DFT results

Within r2SCAN+rVV10, Ca5GeSb2 in Pnma is found to have a mean Bader charge on calcium atoms of 1.36 e, a mean Bader charge on germanium atoms of -2.54 e and a mean Bader charge on antimony atoms of -2.13 e.
AsTe₂ in P3̄m1 was studied in r2SCAN+rVV10, where its mean Bader charge on arsenic atoms equals 0.04 e and its mean Bader charge on tellurium atoms equals -0.02 e.
Within r2SCAN+rVV10, C6H2Cl4 in P21/c is found to have a mean Bader charge on carbon atoms of 0.10 e, a mean Bader charge on hydrogen atoms of 0.10 e and a mean Bader charge on chlorine atoms of -0.19 e.
MnNiP₂ in Pmc2₁ was studied in r2SCAN meta-GGA, where its mean Bader charge on manganese atoms equals 0.72 e, its mean Bader charge on nickel atoms equals 0.23 e and its mean Bader charge on phosphorus atoms equals -0.47 e.
Ca₃Ni₂Ga₉ in Immm was studied in r2SCAN meta-GGA, where its mean Bader charge on calcium atoms equals 1.34 e, its mean Bader charge on nickel atoms equals -0.45 e and its mean Bader charge on gallium atoms equals -0.35 e.
HfZr₂Ru₅Si₂ in P4/mbm was studied in r2SCAN meta-GGA, where its mean Bader charge on hafnium atoms equals 1.59 e, its mean Bader charge on zirconium atoms equals 1.75 e, its mean Bader charge on ruthenium atoms equals -1.27 e and its mean Bader charge on silicon atoms equals 0.65 e.
VMnRh₄Ga₂ in P4/mmm was studied in r2SCAN meta-GGA, where its mean Bader charge on vanadium atoms equals 1.25 e, its mean Bader charge on manganese atoms equals 0.86 e, its mean Bader charge on rhodium atoms equals -0.78 e and its mean Bader charge on gallium atoms equals 0.51 e.
Within r2SCAN meta-GGA, Sc₂FeRu₃ in R3̄m is found to have a mean Bader charge on scandium atoms of 1.56 e, a mean Bader charge on iron atoms of -0.04 e and a mean Bader charge on ruthenium atoms of -1.03 e.